First-principles data

Within r2SCAN, Mg3Sn2O7 in Cmc21 is found to have a mean ε_∞ of 3.60.
Within r2SCAN+rVV10 and r2SCAN, AgCd2InSe4 in I-42m is found to have a mean ε_∞ of 7.33.
Within r2SCAN+rVV10 and r2SCAN, HgCdS2 in R3m is found to have a mean ε_∞ of 7.61.
Within r2SCAN, palmierite-type strontium orthovanadate is found to have a mean ε_∞ of 3.59.